## B3AlP2Sb2 (P3m1)
HISS results
conventional cell volume (Z = 1): 134.0 Å³

## trigonal RbKPb2Sb2 (P3m1)
r2SCAN+SOC results
conventional cell volume: 236.7 Å³
number of formula units Z: 1

## monoclinic RbGaSe2 (C2/c)
r²SCAN results
conventional cell volume: 1939 Å³
number of atoms in the cell: 64

## YGa3Al4N8 (Pm)
PBEsol results
conventional cell volume (Z = 1): 186.0 Å³

## tetragonal Cu3In2Sb (P4/mmm)
AM05 results
conventional cell volume: 104.0 Å³
number of atoms in the cell: 6
volume per atom: 17.33 Å³

## orthorhombic Sc4AsTe3 (Cmmm)
r²SCAN results
conventional cell volume: 389.1 Å³
number of formula units Z: 2

## monoclinic GeBrF5 (C2/c)
r2SCAN+rVV10 results
conventional cell volume (Z = 4): 421.4 Å³

## orthorhombic SnGeO4 (Cmmm)
PBE results
conventional cell volume: 135.9 Å³
number of formula units Z: 2

## orthorhombic Cd2SeTe (Pmc21)
PET-OMat-S (machine-learned potential) results
conventional cell volume: 264.1 Å³
number of formula units Z: 2

## orthorhombic Na2LiTlP2O7 (C2221)
r2SCAN+rVV10 results
conventional cell volume: 669.8 Å³
number of atoms in the cell: 52

## Cu15Ga4Si (P4/mmm)
r²SCAN results
conventional cell volume (Z = 1): 240.6 Å³

## cubic CsK3F4 (Pm-3m)
PET-MAD-S 1.6 (machine-learned potential) results
conventional cell volume: 171.1 Å³
number of formula units Z: 1